Simulation summary

crystal	space group	system	theory	remark	result	expt.
spinel ZnFe2O4	Fd-3m, no. 227	-	hybrid DFT (HSE06)	without scattering by spins	κph(300 K) along a from HSE06 Boltzmann transport calculations 17.49 W/m·K; lattice thermal conductivity κb at 300 K from HSE06 BTE calculations 17.49 W/m·K; c-axis lattice thermal conductivity at 300 K from the Boltzmann transport equation with HSE06 17.49 W/m·K; mean phonon thermal conductivity κph at 300 K for isotopically pure material (Boltzmann transport, HSE06) 17.67 W/m·K; phonon thermal conductivity in the direction of highest conductivity at 300 K from HSE06 Boltzmann transport calculations 17.49 W/m·K	thermal conductivity 0.04 W/(cm K) (ceramic, 300 K, sintered at 1300 C, longitudinal heat flow), thermal conductivity 0.0406 W/(cm K), or 4.06 W/(m K) (ceramic, 293 K, sintered at 1300 C)
orthorhombic Tb3MgHg2	Cmmm, no. 65	-	DFT (r2SCAN)	4f moments left out	magnetization M 0.00 μB/atom	-
orthorhombic ordered CdTe0.75S0.25	Pmm2, no. 25	-	r2SCAN and r2SCAN+rVV10	signs depend on the cell's orientation	ionic contribution to the Pockels coefficient r42 0.80 pm/V; ionic contribution to the Pockels coefficient r23 0.50 pm/V; ionic contribution to the Pockels coefficient r51 -0.75 pm/V; ionic contribution to the Pockels coefficient r13 -0.77 pm/V; ionic contribution to the Pockels coefficient r33 -0.05 pm/V	-
triclinic Cr2AmF12	P-1, no. 2	-	r2SCAN+U+rVV10 shifted to the HSE06 gap	-	lowest photon energy with direct absorption coefficient α_dir ≥ 10 μm⁻¹ 1.92 eV; α_dir(589 nm) 24 per μm; ideal solar cell efficiency for a 0.5 μm thick absorber with direct absorption only 23.5 %	-
tetragonal ZrTa2Si2	P4/mbm, no. 127	tungsten atom occupying a zirconium lattice site (W_Zr), 1 in 6	hybrid DFT (HSE06)	-	electronic DOS in a window of about ±0.4 eV centered on the Fermi energy 0.328 states/eV per atom	-
tetragonal Rb2Ba22Si8O39	P4/m, no. 83	interstitial oxygen (O_i)	DFT (r2SCAN)	may include the filling of a band	interstitial oxygen binding energy 0.20 eV	-
Rb2NaMoF6	Fm-3m	-	r2SCAN+U	-	E_form -3.03 eV atom⁻¹	-
cubic ordered In0.875Al0.125P	F-43m, no. 216	holes	HSE06 with spin–orbit coupling	-	Seebeck coefficient (1e+18 cm⁻³ doping, 300 K) 522 uV/K; Seebeck coefficient (1e+19 cm⁻³ doping, 300 K) 328 uV/K; Seebeck coefficient (1e+20 cm⁻³ doping, 300 K) 158 uV/K; Seebeck coefficient (1e+21 cm⁻³ doping, 300 K) 48 uV/K	-
ScInAl	P-6m2	-	DFT (r2SCAN)	-	DOS(EF) 0.39 per eV per atom	-
tetragonal CaNiGa6	P4/mmm, no. 123	-	hybrid DFT (HSE06)	-	computed energy gap 0.00 eV	-
orthorhombic YAgSnS4	Imma, no. 74	-	DFT (r2SCAN)	without LO-TO splitting	top zone-centre optical mode 330 cm^-1	-
rhombohedral BaAgIn2	R-3m, no. 166	-	DFT (r2SCAN)	-	reflectance at a wavelength of 450 nm 42 %; reflectance at a wavelength of 550 nm 40 %; reflectance at a wavelength of 633 nm 45 %; reflectance at a wavelength of 650 nm 46 %	-